DFT results

With r2SCAN+rVV10, we obtain for V2MoTe6 (space group C2/m) a modulus of elasticity in shear of 21.4 GPa, an E-modulus of 52.4 GPa, a Poisson's ratio ν of 0.22, a density of 6.87 g/cm^3, a hydrostatic bulk modulus of 28.7 GPa and an AU of 1.9.
Calculations on KAlSb4 (space group Pnma) with r2SCAN+rVV10 yield a modulus of elasticity in shear of 18.1 GPa, an E-modulus of 44.0 GPa, a Poisson's ratio ν of 0.22, a density of 4.66 g/cm^3, a hydrostatic bulk modulus of 24.9 GPa and an AU of 0.37.
With r2SCAN+rVV10, we obtain for AgBi2Se3Cl (space group P21/m) a modulus of elasticity in shear of 18.6 GPa, an E-modulus of 49.6 GPa, a Poisson's ratio ν of 0.34, a density of 7.45 g/cm^3, a hydrostatic bulk modulus of 49.5 GPa and an AU of 0.39.
With r²SCAN, we obtain for V4GaSiC2 (space group P-6m2) a modulus of elasticity in shear of 131 GPa, an E-modulus of 323 GPa, a Poisson's ratio ν of 0.23, a density of 5.89 g/cm^3, a hydrostatic bulk modulus of 202 GPa and an AU of 0.38.
Calculations on Cr2ZrSbO8 (space group Cmmm) with r2SCAN+U yield a modulus of elasticity in shear of 105 GPa, an E-modulus of 272 GPa, a Poisson's ratio ν of 0.29, a density of 5.60 g/cm^3, a hydrostatic bulk modulus of 216 GPa and an AU of 1.7.
Calculations on Zr(AsO4)F (space group C2/m) with r²SCAN yield a modulus of elasticity in shear of 54.2 GPa, an E-modulus of 142 GPa, a Poisson's ratio ν of 0.31, a density of 4.55 g/cm^3, a hydrostatic bulk modulus of 118 GPa and an AU of 1.5.
With r²SCAN, we obtain for Sc2Mg2Ag (space group I4/mmm) a modulus of elasticity in shear of 31.5 GPa, an E-modulus of 79.7 GPa, a Poisson's ratio ν of 0.27, a density of 3.73 g/cm^3, a hydrostatic bulk modulus of 56.7 GPa and an AU of 2.2.
Calculations on Ca10Pt7Ge3 (space group P63/mcm) with r²SCAN yield a modulus of elasticity in shear of 25.2 GPa, an E-modulus of 67.8 GPa, a Poisson's ratio ν of 0.35, a density of 7.05 g/cm^3, a hydrostatic bulk modulus of 73.0 GPa and an AU of 0.34.
Calculations on La2PtGe3 (space group Pmm2) with r²SCAN yield a modulus of elasticity in shear of 44.6 GPa, an E-modulus of 115 GPa, a Poisson's ratio ν of 0.28, a density of 8.21 g/cm^3 and a hydrostatic bulk modulus of 86.3 GPa.
Calculations on Sn2SeS3 (space group P-1) with r2SCAN+rVV10 yield a modulus of elasticity in shear of 20.8 GPa, an E-modulus of 51.8 GPa, a Poisson's ratio ν of 0.24, a density of 4.71 g/cm^3, a hydrostatic bulk modulus of 24.1 GPa and an AU of 6.1.
Calculations on Pt2GaSn (space group P21/m) with r²SCAN yield a modulus of elasticity in shear of 54.7 GPa, an E-modulus of 146 GPa, a Poisson's ratio ν of 0.33, a density of 13.2 g/cm^3, a hydrostatic bulk modulus of 135 GPa and an AU of 1.3.
Calculations on TiW8Mn (space group R-3m) with r²SCAN yield a modulus of elasticity in shear of 116 GPa and an E-modulus of 303 GPa.